crystal & symmetry & theory & result \\
\hline
VRb4S4 & P-43m, #215 & DFT (PBE) & cell volume (9 atoms) 301.7 Å³ \\
Ru2Mo & P-6m2, #187 & DFT-LDA & volume of the conventional unit cell 82.66 Å³; number of formula units Z 2 \\
Ga3BN2P2 & P-4m2, #115 & BEEF-vdW & cell volume V 111.0 Å³; number of atoms in the cell 8 \\
HfCuTlTe3 & Pnma, #62 & r2SCAN+rVV10 & unit cell volume (Z = 4) 689.5 Å³ \\
CeRuB2 & Pnma & r2SCAN meta-GGA & unit-cell volume 204.8 Å³; number of atoms in the cell 16; volume per atom 12.80 Å³ \\
SrCuO2(O2) & P-1 & r2SCAN+U & unit-cell volume (Z = 2) 159.1 Å³ \\
double perovskite SnMgLa2O6 & - & r2SCAN meta-GGA & conventional cell volume 259.6 Å³; number of atoms in the cell 20 \\
In3PAs2 & Immm, #71 & HSE06 hybrid DFT & conventional cell volume 264.8 Å³; number of formula units Z 2 \\
Hf2S3 & C2/m & r2SCAN meta-GGA & conventional cell volume (20 atoms) 395.5 Å³; volume per atom 19.77 Å³ \\
Ga4Rh2Zr3 & P-6, #174 & HSE06 hybrid DFT & conventional cell volume 154.0 Å³; number of atoms in the cell 9 \\
NaAg2AsSe4 & I-4, #82 & r2SCAN+D3(BJ) & unit cell volume 429.0 Å³; number of atoms in the cell 16 \\
PtNaGe & Pnma, #62 & r2SCAN meta-GGA & volume of the conventional unit cell 218.4 Å³; number of atoms in the cell 12; volume per atom 18.20 Å³ \\